Q: What does r²SCAN give for FrLi5(BO3)2 in C2/c?
A: The nearest neighbours (B–O) is 1.37 Å, the nearest neighbours (Li–O) is 1.90 Å and the nearest neighbours (Fr–O) is 3.23 Å.

Q: What does r²SCAN give for Rb3Sr2PuO6 in C2/m, no. 12?
A: The nearest neighbours (Pu–O) is 2.17 Å, the nearest neighbours (Sr–O) is 2.54 Å and the nearest neighbours (Rb–O) is 2.85 Å.

Q: What does r²SCAN give for CaCoRuP2 in I-4m2, no. 119?
A: The nearest neighbours (Co–P) is 2.26 Å, the nearest neighbours (Ru–P) is 2.26 Å and the nearest neighbours (Ca–P) is 3.11 Å.

Q: What does r²SCAN give for Sc4Ag3In in R-3m, no. 166?
A: The nearest neighbours (Sc–Ag) is 2.90 Å and the nearest neighbours (Sc–In) is 3.02 Å.